r2SCAN+rVV10 predicts that WRe2Te4 [P-1] has a ΔEf of -0.15 eV/atom.
r2SCAN + spin-orbit coupling predicts that VNb6Tl2Cl18 [R-3, no. 148] has a V orbital moment for magnetization along the c axis of -0.029 μB and a V orbital moment for magnetization along the a axis of -0.029 μB.
r²SCAN gives IrNi4Ta [F-43m, no. 216] a ΔEf of -0.32 eV/atom.
r²SCAN gives Cu2Ir3Sr [P6/mmm, no. 191] a 11 component of the elastic stiffness tensor in Voigt notation of 262 GPa, a 12 component of the elastic stiffness tensor in Voigt notation of 157 GPa, a 13 component of the elastic stiffness tensor in Voigt notation of 109 GPa, a 33 component of the elastic stiffness tensor in Voigt notation of 262 GPa and a 44 component of the elastic stiffness tensor in Voigt notation of 76.4 GPa.